| Formula | Space group | Method | Result |
|---|---|---|---|
| Ge2SiC | P3m1 | rev-vdW-DF2 | cell volume (4 atoms) 66.13 Å³ |
| CaCu5-type SrCu5 | - | DFT (PBEsol) | cell volume V (6 atoms) 92.33 Å³ |
| NaBeSb | P6_3/mmc | DFT (r2SCAN) | unit cell volume 138.7 Å³; number of atoms in the cell 6 |
| K3Pd2O4 | Cmcm | DFT (r2SCAN) | unit cell volume 635.4 Å³; number of atoms in the cell 36 |
| MgTe | Pnnm | DFT (r2SCAN) | unit cell volume (Z = 4) 278.6 Å³; volume per atom 34.82 Å³ |
| Sc4PdNi3 | R-3m | DFT (PBEsol) | volume of the conventional unit cell (hexagonal axes) 379.9 Å³; number of formula units Z 3 |
| Sr3In2Sn4 | C2/m | DFT (r2SCAN) | conventional cell volume (18 atoms) 572.8 Å³ |
| CsIF6 | R-3 | DFT (PBEsol) | unit cell volume (hexagonal axes, Z = 3) 471.3 Å³ |
| Nb6AlSb | Pm-3 | DFT (r2SCAN) | unit cell volume (8 atoms) 143.6 Å³ |
| HfRhCoGa | F-43m | SevenNet-l3i5 (machine-learned potential) | unit cell volume 238.7 Å³; number of atoms in the cell 16 |
| 4H-Ge | - | DFT (PBE) | cell volume 191.8 Å³; number of atoms in the cell 8 |
| NbNi9Ge2 | P4/mmm | DFT (r2SCAN) | unit-cell volume 136.4 Å³; number of atoms in the cell 12 |
| GeSi8C | R3m | r2SCAN+SOC | unit cell volume (hexagonal axes, 30 atoms) 552.8 Å³; volume per atom 18.43 Å³ |
| Ga3AlP3N | Pmm2 | MACE-MPA-0 (machine-learned potential) | unit-cell volume (8 atoms) 143.1 Å³ |
| Ti2V7Ag3Cd4 | P4/mmm | DFT (PBEsol) | unit cell volume 251.7 Å³; number of formula units Z 1; volume per atom 15.73 Å³ |
| ZrHfGe2Si2 | C2 | DFT (PBE) | conventional cell volume 207.6 Å³; number of formula units Z 2; volume per atom 17.30 Å³ |
| Rb3AgCu2Br8 | P-3m1 | r2SCAN+rVV10 | unit-cell volume (14 atoms) 441.1 Å³ |
| La2Zn2Al4SiGe | Amm2 | DFT (PBEsol) | cell volume 384.1 Å³; number of atoms in the cell 20; volume per atom 19.20 Å³ |
| ScCuNiSn | F-43m | MS2 | conventional cell volume 244.3 Å³; number of formula units Z 4 |
| BaSbO3 | R-3 | HISS | unit cell volume (hexagonal axes, Z = 6) 448.8 Å³; volume per atom 14.96 Å³ |
| B3 ZnO | - | PBEsol+U | cell volume V 95.51 Å³; number of atoms in the cell 8 |
| Ru2Rh2Cu2AlGa | P4mm | PET-OMat-S (machine-learned potential) | volume of the conventional unit cell 107.1 Å³; number of formula units Z 1; volume per atom 13.39 Å³ |
| SiGe | Imm2 | DFT (PBE) | unit cell volume 264.5 Å³; number of formula units Z 6; volume per atom 22.04 Å³ |
| CoPtAs | P4/nmm | DFT (PBEsol) | cell volume (Z = 2) 81.30 Å³; volume per atom 13.55 Å³ |
| NaCl-type SnTe | - | DFT-LDA | cell volume 241.0 Å³; number of formula units Z 4; volume per atom 30.12 Å³ |
| L10 TiAl | - | r2SCAN+rVV10 | cell volume V 31.98 Å³; number of formula units Z 1 |
| La8P4Se3 | C2/m | DFT (PBEsol) | unit cell volume 852.5 Å³; number of formula units Z 2 |
| CaCd3F4Cl4 | Pm | HSE06+D3(BJ) | cell volume (Z = 1) 227.7 Å³ |
| Cu2Ga2O5 | P-1 | DFT (r2SCAN) | unit-cell volume 769.7 Å³; number of formula units Z 8; volume per atom 10.69 Å³ |
| SnSiO4 | I-4 | DFT (r2SCAN) | volume of the conventional unit cell (12 atoms) 214.5 Å³ |
| Ti2Mo2C3 | C2/m | PET-OMat-S (machine-learned potential) | cell volume V (Z = 2) 159.8 Å³ |
| Cd3Se2S | Cc | Stillinger-Weber (force field) | volume of the conventional unit cell (24 atoms) 640.8 Å³ |